Computed values

CdSe₃Zn₂ [Cc], electrons | r2SCAN+SOC | Seebeck coefficient S at T = 600 K and doping concentration 1e+18 cm⁻³: -314 uV/K | Seebeck coefficient S at T = 600 K and doping concentration 1e+19 cm⁻³: -139 uV/K | Seebeck coefficient S at T = 600 K and doping concentration 1e+20 cm⁻³: -43 uV/K
OV [Pbcm], temperature: 300, grain: 2 | DFT (r2SCAN) (remark: without scattering by spins) | phonon thermal conductivity κ_ph in the direction where it is highest, from the Boltzmann equation with r2SCAN at 300 K: 48.63 W/mK | isotropic average of the lattice thermal conductivity tensor at 300 K without isotopic disorder (phonon Boltzmann equation, r2SCAN meta-GGA): 38.77 W/mK | lattice thermal conductivity along the a axis at 300 K from the Boltzmann transport equation with r2SCAN: 34.38 W/mK | component of the lattice thermal conductivity tensor along b at 300 K (DFT-r2SCAN, BTE): 33.21 W/mK | phonon thermal conductivity along the c axis at 300 K from r2SCAN Boltzmann transport calculations: 48.63 W/mK
S₂₄Sn₁₁Te [R3̄] | HSE06+D3 | magnetization M: 0.0 μB/atom
Ge₅La₂Ru₃ [Ibam], electrons | r2SCAN+SOC (remark: The undoped crystal's own electrons and holes change the coefficient by 10 μV/K or more up to 10²¹ per cm³ at 300 K, up to 10²¹ at 600 K and up to 10²¹ at 900 K, and the second set's often at heavier doping and lower temperature too. Those values, of which some even have their sign reversed, hang on the overlap, and on giving electrons and holes the same relaxation time. HSE06 gives these bands no gap) | Seebeck coefficient S at T = 900 K and doping concentration 1e+18 cm⁻³: 1 uV/K | Seebeck coefficient S at T = 900 K and doping concentration 1e+19 cm⁻³: 1 uV/K | Seebeck coefficient S at T = 900 K and doping concentration 1e+20 cm⁻³: 0 uV/K | Seebeck coefficient S at T = 900 K and doping concentration 1e+21 cm⁻³: -12 uV/K
Cr₂Nb₄Si₅ [Ibam] | DFT (r2SCAN) | slope of ln(magnetic moment) vs. ln(volume): 3.46 | bulk modulus B: 172 GPa
Ta₈W(310) surface [I4/mmm] | r2SCAN+rVV10 | electron work function: 4.1 eV
AgCl₆Cu₂Pd [R3̄] | r2SCAN+rVV10 | atomic volume: 21 Å³/atom
Hf₂MgN₄Sc [Imma] | DFT (r2SCAN) | shear elastic modulus: 170 GPa | modulus of elasticity: 407 GPa | lateral contraction ratio ν: 0.20 | calculated density: 8.84 g cm⁻³ | bulk modulus B: 223 GPa | universal anisotropy index A^U: 0.04